Within DFT-r2SCAN, Sc5PTe4 [R-3m] is found to have a (ρλ)_max (worst transport axis) of 33.0 ×10⁻¹⁶ Ω m².
Ag6Al [R-3] was studied in DFT-r2SCAN, where its (ρλ)_max (worst transport axis) equals 11.0 ×10⁻¹⁶ Ω m².
DyNiGe [Pnma] was studied in DFT-r2SCAN, where its (ρλ)_max (worst transport axis) equals 22.0 ×10⁻¹⁶ Ω m².
Mn2PdPt3 [Pmc21] was studied in DFT-r2SCAN, where its (ρλ)_max (worst transport axis) equals 30.2 ×10⁻¹⁶ Ω m² and its spin polarization of the current equals 11 %.
Within DFT-r2SCAN, SrAu₂Si [Cmcm] is found to have a (ρλ)_max (worst transport axis) of 37.0 ×10⁻¹⁶ Ω m².
Within DFT-r2SCAN, ErRe2 [P63/mmc] is found to have a (ρλ)_max (worst transport axis) of 14.7 ×10⁻¹⁶ Ω m².
La₅Au₄Ga [P4/mmm] was studied in DFT-r2SCAN, where its (ρλ)_max (worst transport axis) equals 21.1 ×10⁻¹⁶ Ω m².
Within DFT-r2SCAN, Ce₅Mg₄₁ [I4/m] is found to have a (ρλ)_max (worst transport axis) of 47.5 ×10⁻¹⁶ Ω m² and a spin polarization of the current of -6 %.
Within DFT-r2SCAN, Y₃Ir₄P₄ [Immm] is found to have a (ρλ)_max (worst transport axis) of 89.2 ×10⁻¹⁶ Ω m².
Within DFT-r2SCAN, TiNb₃Al₄ [Pmn2₁] is found to have a (ρλ)_max (worst transport axis) of 37.6 ×10⁻¹⁶ Ω m².
Within DFT-r2SCAN, SrIn3Ga2 [Immm] is found to have a (ρλ)_max (worst transport axis) of 21.0 ×10⁻¹⁶ Ω m².
CaPdIn₄ [Pmma] was studied in DFT-r2SCAN, where its (ρλ)_max (worst transport axis) equals 24.1 ×10⁻¹⁶ Ω m².
Within DFT-r2SCAN, ScTaAl₂ [P4/mmm] is found to have a (ρλ)_max (worst transport axis) of 42.5 ×10⁻¹⁶ Ω m².
TaNb2Au2 [I4/mmm] was studied in DFT-r2SCAN, where its (ρλ)_max (worst transport axis) equals 19.4 ×10⁻¹⁶ Ω m².
Within DFT-r2SCAN, Ni₃CoSe₆ [R3] is found to have a (ρλ)_max (worst transport axis) of 27.9 ×10⁻¹⁶ Ω m² and a spin polarization of the current of 2 %.
MnCo4Zn2 [Cmmm] was studied in DFT-r2SCAN, where its (ρλ)_max (worst transport axis) equals 13.3 ×10⁻¹⁶ Ω m² and its spin polarization of the current equals 74 %.
Within DFT-r2SCAN, La6AuAl2 [P-62m] is found to have a (ρλ)_max (worst transport axis) of 31.5 ×10⁻¹⁶ Ω m² and a spin polarization of the current of 5 %.
LaYAu₂Ga₂ [P-3m1] was studied in DFT-r2SCAN, where its (ρλ)_max (worst transport axis) equals 21.2 ×10⁻¹⁶ Ω m².
Within DFT-r2SCAN, Ca₅InAl₂ [I4/mcm] is found to have a (ρλ)_max (worst transport axis) of 41.1 ×10⁻¹⁶ Ω m² and a spin polarization of the current of 18 %.
Within DFT-r2SCAN, MgCu₂Ga₃ [Immm] is found to have a (ρλ)_max (worst transport axis) of 16.5 ×10⁻¹⁶ Ω m².
Within DFT-r2SCAN, Sc₆BS₅ [C2/m] is found to have a (ρλ)_max (worst transport axis) of 17.0 ×10⁻¹⁶ Ω m².
Within DFT-r2SCAN, Sc₅Ni₃ [P6₃/mcm] is found to have a (ρλ)_max (worst transport axis) of 22.3 ×10⁻¹⁶ Ω m².
NbPd₄Zn₅ [P4/mmm] was studied in DFT-r2SCAN, where its (ρλ)_max (worst transport axis) equals 14.6 ×10⁻¹⁶ Ω m².
MgPd₂Au₂ [C2/m] was studied in DFT-r2SCAN, where its (ρλ)_max (worst transport axis) equals 17.2 ×10⁻¹⁶ Ω m².
Sc2HfCu4Si4 [Immm] was studied in DFT-r2SCAN, where its (ρλ)_max (worst transport axis) equals 27.7 ×10⁻¹⁶ Ω m².
Pd₁₄CuBi [Amm2] was studied in DFT-r2SCAN, where its (ρλ)_max (worst transport axis) equals 19.7 ×10⁻¹⁶ Ω m² and its spin polarization of the current equals 1 %.
Within DFT-r2SCAN, La₃Au₂Zn₂Si₄ [Immm] is found to have a (ρλ)_max (worst transport axis) of 56.4 ×10⁻¹⁶ Ω m².
Within DFT-r2SCAN, Sc₆AsS₅ [C2/m] is found to have a (ρλ)_max (worst transport axis) of 12.7 ×10⁻¹⁶ Ω m².
Mg₄PdPt₂Au [R-3m] was studied in DFT-r2SCAN, where its (ρλ)_max (worst transport axis) equals 10.1 ×10⁻¹⁶ Ω m².
Within DFT-r2SCAN, La₂Zn₄Ga₃Ge [P-4m2] is found to have a (ρλ)_max (worst transport axis) of 27.4 ×10⁻¹⁶ Ω m².
SrRuSn₄ [I4/mcm] was studied in DFT-r2SCAN, where its (ρλ)_max (worst transport axis) equals 70.2 ×10⁻¹⁶ Ω m².
Within DFT-r2SCAN, IrPt₄Zn₅ [P4/mmm] is found to have a (ρλ)_max (worst transport axis) of 11.2 ×10⁻¹⁶ Ω m².